{"compound": "AlScGe2", "space_group": "P4/mmm", "method": "DFT-r2SCAN", "Drude plasma energy ħΩ_p [eV]": 7.78, "RMS Fermi velocity [×10⁵ m/s]": 9.85, "resistivity–mean free path product (ρλ) [×10⁻¹⁶ Ω m²]": 8.59, "lowest Drude plasma frequency [eV]": 7.25, "maximum plasma frequency [eV]": 8.04, "product of resistivity and electron mean free path along the most favourable axis [×10⁻¹⁶ Ω m²]": 8.16}